First-principles data

With PBE+U, we obtain for AlCoF7K2 [Imma, orthorhombic] a magnetic moment of 0.00 μB per formula unit. Calculations on Fe3PtNi2 [Cmmm] with PBEsol (remark: another spin order may be lower) yield a magnetic moment of 9.60 μB per formula unit. Calculations on braunite Mn$_7$SiO$_{12}$ with LAK yield a magnetic moment of 29.0 μB per formula unit. Calculations on tetragonal BiCdO$_2$Br [I4mm] with HSE06+D3 yield a magnetic moment of 0.00 μB per formula unit. With r2SCAN, we obtain for monoclinic GaBN$_2$ [Pm] a magnetic moment of 0.00 μB per formula unit. With r2SCAN, we obtain for trigonal CsCuMo$_2$O$_8$ [P-3m1] (remark: the magnetic order is undecided) a magnetic moment of 2.00 μB per formula unit. With LAK, we obtain for tetragonal Cs$_2$CrClBr$_5$ [I4mm] (remark: another spin order may be lower) a magnetic moment of 1.96 μB per formula unit. With r2SCAN, we obtain for rhombohedral BaV$_6$Se$_8$ [R-3] a magnetic moment of 0.00 μB per formula unit. With r2SCAN, we obtain for tetragonal Fe$_3$AlSi$_2$ [P4/mmm] a magnetic moment of 0.00 μB per formula unit. With r2SCAN+D4, we obtain for cubic Gd$_2$O$_3$ a magnetic moment of 0.00 μB per formula unit. With r2SCAN+rVV10, we obtain for tetragonal MgBeSe$_2$ [P-42$_1$m] a magnetic moment of 0.00 μB per formula unit. With r2SCAN, we obtain for CeThN3 [R-3m] a magnetic moment of 0.00 μB per formula unit. With r2SCAN+rVV10, we obtain for tetragonal LaI$_2$Cl [I4/m] a magnetic moment of 0.00 μB per formula unit. With r2SCAN+U+rVV10, we obtain for C2H14CuF8N2O4V2 [P-1] a magnetic moment of 1.00 μB per formula unit. Calculations on rhombohedral Mg$_5$VO$_6$ [R-3m] with r2SCAN yield a magnetic moment of 0.00 μB per formula unit. With r2SCAN, we obtain for monoclinic Nb$_2$SiTe$_4$ [P2$_1$/c] a magnetic moment of 0.00 μB per formula unit. Calculations on Na2Co5I12 [P2/m] with r2SCAN+U (remark: the magnetic order is undecided) yield a magnetic moment of 0.00 μB per formula unit. Calculations on cubic CdMn$_3$O$_4$ [P-43m] with r2SCAN+U yield a magnetic moment of 0.00 μB per formula unit. With r2SCAN, we obtain for ThAs [Pm-3m] a magnetic moment of 0.6 μB per formula unit. Calculations on tetragonal Cu$_2$VO$_4$ [I4$_1$/amd] with r2SCAN+U yield a magnetic moment of 1.00 μB per formula unit. With r2SCAN, we obtain for Fe6Ga2B [Fm-3m] a magnetic moment of 14.62 μB per formula unit. Calculations on tetragonal CaCuH$_2$ [P4/mmm] with r2SCAN yield a magnetic moment of 0.00 μB per formula unit. Calculations on rhombohedral LiTmS$_2$ [R-3m] with HSE06 (remark: 4f moments left out) yield a magnetic moment of 0.00 μB per formula unit. Calculations on rhombohedral Li$_4$ScPu$_3$Se$_8$ [R-3m] with r2SCAN yield a magnetic moment of 15.00 μB per formula unit.